orthorhombic NbWMo (010) surface (space group Fmm2), 11.4 Å film by DFT-PBE -> ⟨dNN⟩ 2.731 Å, geometric slab thickness excluding atomic radii 9.164 Å, closest atom–atom distance 2.695 Å
rhombohedral RbO3I (space group R3m) by DFT (r2SCAN) (remark: doubtful) -> ⟨dNN⟩ 2.071 Å, I-site bond length averaged over the 3 nearest neighbours 1.816 Å
TaAl2 (space group Fmmm), on the lattice of TaW2 by DFT-PBEsol -> ⟨dNN⟩ 2.739 Å, Al-site bond length averaged over the 8 nearest neighbours 2.767 Å
rock-salt strontium selenide, +4.5% shear strain between [001] and [110] by DFT-PBEsol -> ⟨dNN⟩ 3.098 Å, shortest bond length from Sr to its first coordination sphere 3.098 Å, longest Sr–neighbour distance in the first coordination sphere 3.098 Å
tetragonal ordered Hf0.5Ti0.5C (110) surface (space group P4/mmm), 6.7 Å film by DFT-PBEsol -> ⟨dNN⟩ 2.181 Å, geometric slab thickness excluding atomic radii 4.552 Å, closest atom–atom distance 2.092 Å
Pt3Cd (space group Pm-3m) by DFT-PBEsol -> ⟨dNN⟩ 2.813 Å, cell length a 3.977 Å, Cd-site bond length averaged over the 12 nearest neighbours 2.813 Å [experiment: a = 3.977 Å (α', ordered Cu3Au type)]
rhombohedral Li5Zn2 (space group R-3m), on the lattice of Li5Sn2 by DFT-PBEsol -> ⟨dNN⟩ 2.748 Å, Zn-site bond length averaged over the 14 nearest neighbours 3.017 Å
BiSbI6, 2D sheet by DFT-PBEsol -> ⟨dNN⟩ 3.021 Å, thickness t measured between outermost atomic centres 3.571 Å, cell length a 7.507 Å, mean nearest-neighbour (NN) distance of bismuth for a coordination number of 6 3.071 Å, mean nearest-neighbour (NN) distance of antimony for a coordination number of 6 3.014 Å